Computed values

With r2SCAN, we obtain for CaSc2O4 in Pnma, No. 62 a Sc 3d PDOS per atom integrated over occupied states of 1.2, a scandium 3d band centre (filled states only, valence band top at zero) of -2.33 eV, an O 2p PDOS per atom integrated over occupied states of 5.1 and an oxygen 2p band centre (filled states only, valence band top at zero) of -1.80 eV.
With r2SCAN, we obtain for Pu3CSb in Pm-3m, No. 221 a Pu 6d PDOS per atom integrated over occupied states of 2.1, a Pu 5f PDOS per atom integrated over occupied states of 5.4, an occupied Pu 5f band center relative to the Fermi level of -1.18 eV, a C 2p PDOS per atom integrated over occupied states of 2.9, an occupied C 2p band center relative to the Fermi level of -2.70 eV and a Sb 5s PDOS per atom integrated over occupied states of 1.3.
Calculations on C22H28Cd3N2O14P2 in P-1, No. 2 with r2SCAN+rVV10 yield a N 2p PDOS per atom integrated over occupied states of 3.2, a nitrogen 2p band centre (filled states only, valence band top at zero) of -6.54 eV, a H 1s PDOS per atom integrated over occupied states of 0.7, a hydrogen 1s band centre (filled states only, valence band top at zero) of -5.03 eV, a Cd 4d PDOS per atom integrated over occupied states of 10 and a cadmium 4d band centre (filled states only, valence band top at zero) of -6.03 eV.
Calculations on AgMnI4 in I-4, No. 82 with r2SCAN+U+rVV10 yield an Ag 4d PDOS per atom integrated over occupied states of 9.8, an occupied Ag 4d band center relative to the Fermi level of -3.12 eV, a Mn 3d PDOS per atom integrated over occupied states of 5.3, an occupied Mn 3d band center relative to the Fermi level of -3.87 eV, an I 5p PDOS per atom integrated over occupied states of 5.4 and an occupied I 5p band center relative to the Fermi level of -1.81 eV.
Calculations on Cs2Cd2Te2Se in C2/m with r2SCAN+rVV10 yield a Te 5p PDOS per atom integrated over occupied states of 5.1, a tellurium 5p band centre (filled states only, valence band top at zero) of -1.63 eV, a Se 4p PDOS per atom integrated over occupied states of 5.3 and a selenium 4p band centre (filled states only, valence band top at zero) of -1.05 eV.
Calculations on Ba2Au3Bi5 in Ibam, No. 72 with r2SCAN+rVV10 yield a Bi 6p PDOS per atom integrated over occupied states of 3.7 and an occupied Bi 6p band center relative to the Fermi level of -2.83 eV.
Calculations on La2Pd5Zn3 in Ibam with r2SCAN yield a Zn 3d PDOS per atom integrated over occupied states of 10 and an occupied Zn 3d band center relative to the Fermi level of -7.41 eV.
Calculations on Ni2RhBi4 in C2/m with r2SCAN yield a Ni 3d PDOS per atom integrated over occupied states of 8.9, an occupied Ni 3d band center relative to the Fermi level of -1.87 eV, a Rh 4d PDOS per atom integrated over occupied states of 8.5, an occupied Rh 4d band center relative to the Fermi level of -2.53 eV, a Bi 6s PDOS per atom integrated over occupied states of 1.8 and an occupied Bi 6s band center relative to the Fermi level of -11.17 eV.